Computed values

Calculations on EuSc3S6 [P21/m, monoclinic] with DFT-r2SCAN yield an E_above_hull of 53 meV/atom, a cohesion energy of 5.32 eV per atom, a DOS at EF of 0.41 per eV per atom, a bare electronic specific heat coefficient γ of 9.7 mJ/(mol K²) and a ρ_calc of 3.83 g/cc.

With DFT-r2SCAN, we obtain for ErCoGe [Pnma, orthorhombic] an E_above_hull of 0.0 meV/atom, a DOS at EF of 0.39 per eV per atom, a bare electronic specific heat coefficient γ of 2.76 mJ/(mol K²), a ρ_calc of 9.62 g/cc and a total magnetic moment μ_tot excluding 4f electrons of 0.00 μB per formula unit.